Crystal & Symmetry & Theory & Root mean square Fermi speed [×10⁶ m/s] & Coupling weighted logarithmic mean phonon energy [meV] & Coupling weighted root mean square phonon energy [meV] & Lambda times mean square phonon energy [meV²] & Phonon energy below which half of lambda lies [meV] & Highest phonon energy [meV] \\
\hline
TbNi2Si2 & I4/mmm & r2SCAN & 0.47 & 20 & 26 & 280 & 18 & 48 \\
LaHf2Ir2 & I4/mmm & PBEsol + SOC & 0.33 & 9.5 & 12 & 75 & 9.6 & 24 \\